DFT-r2SCAN run on Cs4La7Th5Ge10Se14 (space group P1), (001) surface finished: surface energy γ = 0.21 J/m^2
DFT-r2SCAN run on Y3Ga5 (space group #62), (1 0 0) face, terminated by Ga over Ga and 2 Y finished: surface energy γ = 1.22 J/m^2
DFT-r2SCAN run on AgRuO4 (space group #88), (1 0 3) face, terminated by AgO over O finished: surface energy γ = 0.42 J/m^2
r2SCAN+U+rVV10 run on Cs3MnCl5 (space group #140), (1 0 2) face finished: surface energy γ = 0.29 J/m^2
DFT-r2SCAN run on RbAg2Au3 (space group P6/mmm), (10-10) surface, another cut finished: surface energy γ = 0.64 J/m^2
DFT-r2SCAN run on V2SiS4 (space group #227), (3 1 0) face finished: surface energy γ = 0.88 J/m^2
r2SCAN+rVV10 run on Cs4Te3S3 (space group #4), (0 1 0) face finished: surface energy γ = 0.24 J/m^2
DFT-r2SCAN run on antifluorite Be2C, (1 1 1) face, terminated by Be over C finished: surface energy γ = 1.52 J/m^2
DFT-r2SCAN run on ZnGaAlS4 (space group I-4), (102) surface finished: surface energy γ = 0.71 J/m^2
DFT-r2SCAN run on HfNb2Mo (space group #71), (1 0 1) face finished: surface energy γ = 2.43 J/m^2
DFT-r2SCAN run on SrCaVWO6 (space group #2), (0 1 -1) face (remark: may be polar) finished: surface energy γ = 1.37 J/m^2
DFT-r2SCAN run on Si3As4 (space group #215), (1 1 1) face (remark: may be polar) finished: surface energy γ = 0.80 J/m^2
DFT-r2SCAN run on Y2Ni4GaSi3 (space group #115), (1 0 0) face, NM calculation finished: surface energy γ = 1.76 J/m^2
DFT-r2SCAN run on alpha-Mg2P2O7, (0 0 1) face (remark: perhaps lowered by a distortion) finished: surface energy γ = 0.96 J/m^2
r2SCAN+U run on Ni4Nb2O9 (space group Pbcn), (001) surface, ending in half a plane of Ni over O finished: surface energy γ = 1.52 J/m^2
MACE-MPA-0 (machine-learned potential) run on WRh3 (space group #139), (1 0 0) face, 5.7 Å thick film finished: surface energy γ = 2.70 J/m^2